First-principles data

compound & symmetry & case & functional & remark & result \\
\hline
tetragonal V$_{2}$Mn$_{3}$Al & P4/mmm & - & r2SCAN meta-GGA & - & bulk modulus 86 GPa \\
LaYCu4 & Immm & - & r2SCAN meta-GGA & - & electrons per atom (filled shells, La 5d) 2.5; band centre from the Fermi level (filled shells, La 5d) -2.41 eV; electrons per atom (filled shells, La 4f) 0.2; band centre from the Fermi level (filled shells, La 4f) -1.96 eV; electrons per atom (filled shells, Y 4d) 2.1; band centre from the Fermi level (filled shells, Y 4d) -2.23 eV \\
tetragonal RhHg$_{2}$ & P4/mmm & - & r2SCAN meta-GGA & - & plasma frequency 5.34 eV; rms Fermi velocity 8.80 ×10⁵ m/s; resistivity times mean free path 15.5 ×10⁻¹⁶ Ω m²; lowest plasma frequency 4.74 eV; highest plasma frequency 5.62 eV; resistivity times mean free path along best axis 14.3 ×10⁻¹⁶ Ω m² \\
Cs4CdNi3F12 & R-3m & - & r²SCAN+U shifted to the HSE06 gap & - & onset of direct absorption at 1 per μm 6.11 eV; calculated onset above band gap 0.21 eV; onset of direct absorption at 10 per μm 7.51 eV; direct absorption at 589 nm 0.00 per μm; efficiency of an ideal solar cell 0.5 μm thick by direct absorption 0.0 % \\
tetragonal Ir$_{3}$ZnIn$_{2}$ & P4/mmm & - & r2SCAN meta-GGA & - & states at the Fermi level 0.20 per eV per atom \\
Ag3MnSc3S8 & R-3m & - & r²SCAN shifted to the HSE06 gap & - & refractive index at 589 nm (across c) 3.30; refractive index at 589 nm (along c) 3.18 \\
Co$_{3}$Fe on a ZrO$_{2}$ substrate & - & - & r²SCAN with HSE06 band edges & a learned potential made the glass; doubtful & hole barrier 3.62 eV \\
orthorhombic Cu$_{3}$Sn(110) surface & Cmcm & Cu-terminated, with Cu, Sn, Cu and Sn beneath and, on the other side, Cu-terminated, with Cu, Cu, Cu, Sn, Cu and Sn beneath & r2SCAN meta-GGA & - & mean surface energy 1.10 J/m²; mean tensile surface stress averaged over directions 1.5 N/m \\